Simulation summary

DFT-r2SCAN run on TiSc4P5 (space group P63/mmc) finished: conventional cell volume (20 atoms) = 360.6 Å³, volume per atom = 18.03 Å³
MACE-MPA-0 (machine-learned potential) run on InPtLa (space group P-62m) finished: unit-cell volume (9 atoms) = 218.9 Å³
r2SCAN+rVV10 run on PuLiCs2Cl6 (space group Fm-3m) finished: conventional cell volume = 1161 Å³, number of atoms in the cell = 40, volume per atom = 29.02 Å³
optB88-vdW run on dicalcium pyrophosphate (space group C2/m) finished: volume of the conventional unit cell (Z = 2) = 289.7 Å³